DFT results

[r2SCAN] Nb9Ge2Sb (space group P-3c1): cell volume (Z = 2) = 420.7 Å³
[r2SCAN] intermetallic LaYCu2In6 (space group Amm2): cell volume (20 atoms) = 465.2 Å³, volume per atom = 23.26 Å³
[r2SCAN+rVV10] Rb3CePu2S6 (space group C2/m): cell volume = 691.0 Å³, number of formula units Z = 2
[r2SCAN] Sr2Sn4Te5S (space group C2/m): cell volume = 789.2 Å³, number of atoms in the cell = 24
[MACE-MPA-0 (machine-learned potential)] PbSi4C3Ge2 (space group I-4m2) (remark: doubtful: it relaxed to a cell whose proportions differ from the given one's by over 8%): cell volume = 317.0 Å³, number of atoms in the cell = 20, volume per atom = 15.85 Å³
[r2SCAN] intermetallic Mg4Pd5Au (space group P4/mmm): cell volume (Z = 1) = 158.0 Å³
[PBE] intermetallic Li2Zn4PtNi (space group R-3m): cell volume (hexagonal axes, Z = 3) = 323.7 Å³, volume per atom = 13.49 Å³
[vdW-DF3-opt2] stannous telluride (space group P3m1): cell volume (Z = 1) = 69.41 Å³, volume per atom = 34.71 Å³